DFT results

K2PmTbO4 (space group P2/m); DFT (r2SCAN); electron density of states mass: 0.95 m_e; effective density of conduction states at 300 K: 2.3e+19 per cm³; distance to the next conduction band: 0.05 eV; hole mass: 2.4 m_e; hole density of states mass: 4.4 m_e; effective density of valence states at 300 K: 2.3e+20 per cm³
CuMg2(PO4)2 (space group P-1); DFT (r2SCAN); electron density of states mass: 15 m_e; effective density of conduction states at 300 K: 1.4e+21 per cm³; distance to the next conduction band of its spin: 3.38 eV; distance to the conduction bottom of the other spin: 3.22 eV; hole mass: 6.8 m_e; hole density of states mass: 6.4 m_e
monoclinic Ca2 In1 O6 Ta1 (space group C2/m); DFT (r2SCAN); electron density of states mass: 0.64 m_e; effective density of conduction states at 300 K: 1.3e+19 per cm³; distance to the next conduction band: 0.76 eV; hole mass: 2.7 m_e; hole density of states mass: 6.0 m_e; effective density of valence states at 300 K: 3.7e+20 per cm³
trigonal Cr2 O8 Rb1 Sc1 (space group P-3m1); DFT (r2SCAN); electron density of states mass: 3.1 m_e; effective density of conduction states at 300 K: 1.3e+20 per cm³; distance to the next conduction band: 0.00 eV; hole mass: 2.9 m_e; hole density of states mass: 4.7 m_e; effective density of valence states at 300 K: 2.6e+20 per cm³
rhombohedral Cs2 Hg1 Rb2 Sb2 (space group R-3m); r²SCAN+rVV10; electron density of states mass: 0.29 m_e; effective density of conduction states at 300 K: 4e+18 per cm³; distance to the next conduction band: 1.04 eV; hole mass: 1.5 m_e; hole density of states mass: 3.2 m_e; effective density of valence states at 300 K: 1.5e+20 per cm³
trigonal K2 O8 Rb1 V2 Yb1 (space group P-3m1); DFT (r2SCAN); electron density of states mass: 11 m_e; effective density of conduction states at 300 K: 8.9e+20 per cm³; distance to the next conduction band of its spin: 2.44 eV; distance to the conduction bottom of the other spin: 2.44 eV; hole mass: 17 m_e; hole density of states mass: 14 m_e
monoclinic Ac1 Ce1 K2 Se4 (space group P2/m); r²SCAN+rVV10; electron density of states mass: 15 m_e; effective density of conduction states at 300 K: 1.5e+21 per cm³; distance to the next conduction band of its spin: 0.00 eV; hole density of states mass: 26 m_e; effective density of valence states at 300 K: 3.3e+21 per cm³; distance to the next valence band of its spin: 1.49 eV
defect chalcopyrite mercury gallium sulfide; DFT (r2SCAN); electron density of states mass: 0.22 m_e; effective density of conduction states at 300 K: 2.6e+18 per cm³; distance to the next conduction band: 1.87 eV; hole mass: 1.3 m_e; hole density of states mass: 3.3 m_e; effective density of valence states at 300 K: 1.5e+20 per cm³
trigonal Ba6 O18 Pt1 Ru3 Y2 (space group P3m1); DFT (r2SCAN); electron density of states mass: 5.2 m_e; effective density of conduction states at 300 K: 2.9e+20 per cm³; distance to the next conduction band of its spin: 0.16 eV; hole mass: 9.5 m_e; hole density of states mass: 5.7 m_e; effective density of valence states at 300 K: 3.4e+20 per cm³
triclinic Ag1 Cu3 F7 (space group P-1); DFT (r2SCAN); electron density of states mass: 6.5 m_e; effective density of conduction states at 300 K: 4.1e+20 per cm³; distance to the next conduction band of its spin: 0.02 eV; hole mass: 13 m_e; hole density of states mass: 14 m_e; effective density of valence states at 300 K: 1.3e+21 per cm³
rhombohedral Cl1 F1 N2 Sr4 (space group R-3m); DFT (r2SCAN); electron density of states mass: 0.43 m_e; effective density of conduction states at 300 K: 7.1e+18 per cm³; distance to the next conduction band: 1.21 eV; hole mass: 9.9 m_e; hole density of states mass: 20 m_e; effective density of valence states at 300 K: 2.3e+21 per cm³
orthorhombic Br2 Cs3 K1 O1 (space group Immm); r²SCAN+rVV10; electron density of states mass: 0.41 m_e; effective density of conduction states at 300 K: 6.5e+18 per cm³; distance to the next conduction band: 0.75 eV; hole mass: 1.0 m_e; hole density of states mass: 4.3 m_e; effective density of valence states at 300 K: 2.3e+20 per cm³
Ba8AuBi5 (space group I-4); r²SCAN+rVV10; electron density of states mass: 6.3 m_e; effective density of conduction states at 300 K: 3.9e+20 per cm³; distance to the next conduction band: 0.05 eV; hole mass: 1.1 m_e; hole density of states mass: 2.5 m_e; effective density of valence states at 300 K: 1e+20 per cm³
RbSrBrCl2 (space group P4/mbm); r²SCAN+rVV10; electron density of states mass: 0.41 m_e; effective density of conduction states at 300 K: 6.6e+18 per cm³; distance to the next conduction band: 0.78 eV; hole mass: 3.8 m_e; hole density of states mass: 8.6 m_e; effective density of valence states at 300 K: 6.4e+20 per cm³
AgReO4 (space group I41/a); DFT (r2SCAN); electron density of states mass: 1.9 m_e; effective density of conduction states at 300 K: 6.7e+19 per cm³; distance to the next conduction band: 0.16 eV; hole mass: 3.7 m_e; hole density of states mass: 13 m_e; effective density of valence states at 300 K: 1.1e+21 per cm³
monoclinic Ba2 Mn3 O18 Se6 (space group P2_1/c); r²SCAN+U; electron density of states mass: 9.1 m_e; effective density of conduction states at 300 K: 6.8e+20 per cm³; distance to the next conduction band of its spin: 0.00 eV; hole mass: 37 m_e; hole density of states mass: 13 m_e; effective density of valence states at 300 K: 1.1e+21 per cm³
monoclinic Hg2Cr2O8·H2O (space group C2/c); r²SCAN+rVV10; electron density of states mass: 8.4 m_e; effective density of conduction states at 300 K: 6.1e+20 per cm³; distance to the next conduction band: 0.04 eV; hole mass: 4.8 m_e; hole density of states mass: 7.9 m_e; effective density of valence states at 300 K: 5.6e+20 per cm³
rhombohedral As1 Cd1 I1 Zn1 (space group R3m); r²SCAN+rVV10; electron density of states mass: 0.13 m_e; effective density of conduction states at 300 K: 1.2e+18 per cm³; distance to the next conduction band: 1.07 eV; hole mass: 0.50 m_e; hole density of states mass: 1.7 m_e; effective density of valence states at 300 K: 5.6e+19 per cm³
orthorhombic C4H4N2O2 (space group Pbca); r²SCAN+rVV10; electron density of states mass: 2.4 m_e; effective density of conduction states at 300 K: 9.6e+19 per cm³; distance to the next conduction band: 0.14 eV; hole mass: 3.9 m_e; hole density of states mass: 5.3 m_e; effective density of valence states at 300 K: 3e+20 per cm³
monoclinic Am1 F5 Ra1 (space group C2/c); DFT (r2SCAN); electron density of states mass: 22 m_e; effective density of conduction states at 300 K: 2.7e+21 per cm³; distance to the next conduction band of its spin: 2.64 eV; hole density of states mass: 38 m_e; effective density of valence states at 300 K: 5.9e+21 per cm³; distance to the next valence band of its spin: 0.04 eV
orthorhombic RbMgPO4 (magnesium rubidium phosphate) (space group Pna2_1); DFT (r2SCAN); electron density of states mass: 0.49 m_e; effective density of conduction states at 300 K: 8.7e+18 per cm³; distance to the next conduction band: 1.64 eV; hole mass: 7.7 m_e; hole density of states mass: 7.1 m_e; effective density of valence states at 300 K: 4.7e+20 per cm³
triclinic Ga2 Ge1 Ra1 S6 (space group P1); DFT (r2SCAN); electron density of states mass: 2.9 m_e; effective density of conduction states at 300 K: 1.2e+20 per cm³; distance to the next conduction band: 0.20 eV; hole mass: 1.8 m_e; hole density of states mass: 5.0 m_e; effective density of valence states at 300 K: 2.8e+20 per cm³
BaHg2ZnF8 (space group P2/m); DFT (r2SCAN); electron density of states mass: 0.50 m_e; effective density of conduction states at 300 K: 8.9e+18 per cm³; distance to the next conduction band: 2.17 eV; hole mass: 3.6 m_e; hole density of states mass: 5.7 m_e; effective density of valence states at 300 K: 3.4e+20 per cm³
tetragonal Cd1 Cl4 Fe1 (space group I-4); r²SCAN+U+rVV10; electron density of states mass: 1.1 m_e; effective density of conduction states at 300 K: 2.8e+19 per cm³; distance to the next conduction band of its spin: 0.38 eV; hole mass: 12 m_e; hole density of states mass: 13 m_e; effective density of valence states at 300 K: 1.2e+21 per cm³
CsSO3Cl (space group P21/c); DFT (r2SCAN); electron density of states mass: 2.8 m_e; effective density of conduction states at 300 K: 1.2e+20 per cm³; distance to the next conduction band: 0.03 eV; hole mass: 49 m_e; hole density of states mass: 27 m_e; effective density of valence states at 300 K: 3.6e+21 per cm³
trigonal Ce1 O6 Pb1 Te1 (space group P-31c); DFT (r2SCAN); electron density of states mass: 34 m_e; effective density of conduction states at 300 K: 5.1e+21 per cm³; distance to the next conduction band: 0.00 eV; hole mass: 0.84 m_e; hole density of states mass: 0.81 m_e; effective density of valence states at 300 K: 1.8e+19 per cm³
hexagonal Ba1 H3 Na1 Pt1 (space group P6_3/mmc); DFT (r2SCAN); electron density of states mass: 0.65 m_e; effective density of conduction states at 300 K: 1.3e+19 per cm³; distance to the next conduction band: 0.41 eV; hole mass: 0.90 m_e; hole density of states mass: 1.9 m_e; effective density of valence states at 300 K: 6.6e+19 per cm³
orthorhombic La1 O7 Pr1 Zr2 (space group Imma); DFT (r2SCAN); electron density of states mass: 0.95 m_e; effective density of conduction states at 300 K: 2.3e+19 per cm³; distance to the next conduction band: 0.58 eV; hole mass: 1.8 m_e; hole density of states mass: 4.1 m_e; effective density of valence states at 300 K: 2.1e+20 per cm³
Sr4N2Te (space group Cmcm); r²SCAN+rVV10; electron density of states mass: 0.37 m_e; effective density of conduction states at 300 K: 5.6e+18 per cm³; distance to the next conduction band: 0.36 eV; hole mass: 1.7 m_e; hole density of states mass: 1.8 m_e; effective density of valence states at 300 K: 6.1e+19 per cm³
triclinic Fe2 O24 P6 Ti3 W1 (space group P1); r²SCAN+U; electron density of states mass: 8.9 m_e; effective density of conduction states at 300 K: 6.6e+20 per cm³; distance to the next conduction band of its spin: 0.06 eV; distance to the conduction bottom of the other spin: 0.13 eV; hole density of states mass: 11 m_e; effective density of valence states at 300 K: 9.1e+20 per cm³
triclinic S42 Sr17 Ta10 (space group P1); r²SCAN+rVV10; electron density of states mass: 7.1 m_e; effective density of conduction states at 300 K: 4.8e+20 per cm³; distance to the next conduction band: 0.01 eV; hole mass: 23 m_e; hole density of states mass: 6.1 m_e; effective density of valence states at 300 K: 3.8e+20 per cm³
orthorhombic technetium(VI) fluoride; r²SCAN+rVV10; electron density of states mass: 6.8 m_e; effective density of conduction states at 300 K: 4.4e+20 per cm³; distance to the next conduction band of its spin: 0.00 eV; distance to the conduction bottom of the other spin: 0.44 eV; hole mass: 9.5 m_e; hole density of states mass: 8.0 m_e